formula & space group & theory & remark & result \\
\hline
Cr$_2$CN & P$\bar{6}$m2 & PET-OMat-S (machine-learned potential) & - & unit cell volume (Z = 1) 33.02 Å³ \\
Zr$_2$CO$_6$ & P$\bar{1}$ & r²SCAN+rVV10 & - & cell volume (Z = 8) 894.2 Å³ \\
Al$_4$Cu$_2$NiRh & Imm2 & GGA-PBEsol & - & unit cell volume 405.3 Å³; number of formula units Z 4; volume per atom 12.67 Å³ \\
Au2MoS4 & C2/m & r²SCAN+rVV10 & - & unit-cell volume (Z = 12) 1705 Å³ \\
TiSiO$_4$ & Pnc2 & rigid-ion Morse (force field) & doubtful: it relaxed to a cell whose proportions differ from the given one's by over 8% & volume of the unit cell 117.7 Å³; number of atoms in the cell 12 \\
BeMn$_3$Se$_4$ & P$\bar{4}$3m & HSE & not the ground state & conventional cell volume (8 atoms) 190.0 Å³ \\
Au & P6/mmm & r²SCAN & - & unit-cell volume 18.82 Å³; number of atoms in the cell 1 \\
CuRu$_2$ & P$\bar{3}$m1 & GGA-PBE & - & conventional cell volume 40.52 Å³; number of formula units Z 1; volume per atom 13.51 Å³ \\